PBE run on TaMo2N3 (P-6m2, No. 187) finished: volume per atom = 10.4 Å^3/atom
HSEsol run on Cs2AgCl4 (P4/mmm, No. 123) finished: volume per atom = 37.4 Å^3/atom